Computed values

compound & space group & method & remark & result & measured \\
\hline
MoTe & R-3m & r2SCAN+rVV10 & - & density 8.15 g/cm³; energy above competing phases 520 meV/atom; cohesive energy 3.99 eV/atom; states at Fermi level 0.86 per eV per atom & - \\
Bi2InPd8 & Immm, No. 71 & DFT-r2SCAN & - & density 11.80 g/cm³; energy above competing phases 25 meV/atom; cohesive energy 3.94 eV/atom; states at Fermi level 0.33 per eV per atom & - \\
Be2N3P & Cmc2_1, No. 36 & DFT-r2SCAN & - & density 3.22 g/cm³; energy above competing phases -166 meV/atom; cohesive energy 5.38 eV/atom & - \\
Cu3LaO6 & P4_2/nmc, No. 137 & DFT-r2SCAN & - & density 6.65 g/cm³; energy above competing phases 111 meV/atom; cohesive energy 4.61 eV/atom; states at Fermi level 0.17 per eV per atom & - \\
HfN4Ti4 & I4/m, No. 87 & DFT-r2SCAN & - & density 7.18 g/cm³; energy above competing phases 47 meV/atom; cohesive energy 6.68 eV/atom; states at Fermi level 0.48 per eV per atom & - \\
Ir3Pt7Rb2Si5 & C2, No. 5 & DFT-PBEsol & - & density 12.11 g/cm³; energy above competing phases 250 meV/atom; states at Fermi level 0.42 per eV per atom & - \\
glassy Si0.8Ta0.2O1.8N0.2 & - & a learned potential & - & density 3.312 g/cm³; number density 66.305 atoms/nm³; mean coordination of the cations 4.190 & - \\
Ba5HP3 & P6_3/mcm, No. 193 & r2SCAN+rVV10 & - & density 4.73 g/cm³ & - \\
CoO32S8Te7 & P1, No. 1 & r2SCANh & - & density 3.99 g/cm³; energy above competing phases 161 meV/atom & - \\
Ca4P2Se & Cmcm, No. 63 & DFT-r2SCAN & - & density 2.62 g/cm³; energy above competing phases 58 meV/atom; cohesive energy 4.08 eV/atom & - \\
CuMoRuW & Pmm2, No. 25 & DFT-r2SCAN & - & density 12.97 g/cm³; mean distance to the nearest neighbour 2.674 Å; lattice constant a 2.759 Å; lattice constant b 4.349 Å; lattice constant c 4.742 Å; mean distance from the Cu site to its 12 nearest neighbours 2.711 Å & - \\
WTe2 & Pmn21 & r2SCAN+rVV10 & - & density 9.23 g/cm³ & density 9.44 g/cm³ (orthorhombic) \\
Lu3Mg2GaGe2O12 & I41/acd & DFT-r2SCAN & - & density 7.17 g/cm³; energy above competing phases -11 meV/atom; cohesive energy 5.98 eV/atom & - \\
amorphous Ge50Zn40Al10 oxide & - & r2SCAN+rVV10 & a learned potential made the glass & density 4.76 g/cm³ & - \\
CoAs2O6 & P-31m & r2SCAN+U & - & density 5.66 g/cm³; energy above competing phases -58 meV/atom & - \\
AuC8HgK2 & P-6m2, No. 187 & DFT-r2SCAN & - & density 4.56 g/cm³; cohesive energy 5.67 eV/atom; states at Fermi level 0.262 per eV per atom & - \\
glassy SiO2–ZnO (65 mol% SiO2, 35 mol% ZnO) & - & r2SCAN+rVV10 & a learned potential made the glass & density 3.03 g/cm³ & - \\
AgCu2O4P & P4/n, No. 85 & r2SCAN+rVV10 & - & density 5.90 g/cm³; energy above competing phases 99 meV/atom; cohesive energy 4.58 eV/atom & - \\
melt-quenched amorphous W68Si32 (at.%) & - & DFT-r2SCAN & a learned potential made the glass & density 14.7 g/cm³ & - \\
Sb3Te & Cmcm, No. 63 & r2SCAN+rVV10 & - & density 6.68 g/cm³ & - \\
AlGe3Ir3 & P4_12_12, No. 92 & DFT-r2SCAN & - & density 12.07 g/cm³; energy above competing phases 60 meV/atom; cohesive energy 5.69 eV/atom & - \\
ScZr3Ru4 & R-3m & DFT-r2SCAN & - & density 8.78 g/cm³; energy above competing phases -3 meV/atom; states at Fermi level 0.26 per eV per atom & - \\
K3SrF5 & P21/m & DFT-r2SCAN & - & density 3.07 g/cm³; energy above competing phases 27 meV/atom; cohesive energy 4.31 eV/atom & - \\
glassy In2O3–GeO2 (73.9 mol% In2O3, 26.1 mol% GeO2) & - & r2SCAN+rVV10 & a learned potential made the glass & density 6.533 g/cm³; Young's modulus 106.231 GPa; mean coordination of the cations 5.500; mean bond length 2.116 Å; formation energy -1.785 eV/atom & - \\
CaO2Pd & C2/m, No. 12 & DFT-r2SCAN & - & density 5.65 g/cm³; energy above competing phases 107 meV/atom; cohesive energy 4.83 eV/atom & - \\
CMoV & I4_1md, No. 109 & DFT-r2SCAN & - & density 7.45 g/cm³; energy above competing phases 201 meV/atom; cohesive energy 6.20 eV/atom; states at Fermi level 0.65 per eV per atom & - \\
Al2Cd2Hf8N5 & R3m, No. 160 & DFT-r2SCAN & - & density 11.37 g/cm³; energy above competing phases 53 meV/atom; cohesive energy 6.17 eV/atom; states at Fermi level 0.25 per eV per atom & - \\
Al4MnTi2Zn & P4/mmm, No. 123 & DFT-PBEsol & - & density 4.64 g/cm³; energy above competing phases 34 meV/atom; states at Fermi level 0.55 per eV per atom & - \\
BeHfN2 & P3m1, No. 156 & DFT-r2SCAN & - & density 8.60 g/cm³; energy above competing phases 148 meV/atom; cohesive energy 6.41 eV/atom & - \\
GeO2Rh & R-3m, No. 166 & DFT-r2SCAN & - & density 6.80 g/cm³; cohesive energy 4.49 eV/atom; states at Fermi level 0.127 per eV per atom & - \\
glassy Ga8Ge13Se52.1S26.9 (at.%) & - & a learned potential & - & density 3.619 g/cm³; number density 33.634 atoms/nm³; mean coordination 2.449 & - \\
Al3Na7O8 & P-1, No. 2 & DFT-r2SCAN & - & density 2.68 g/cm³; energy above competing phases -9 meV/atom; cohesive energy 4.65 eV/atom & - \\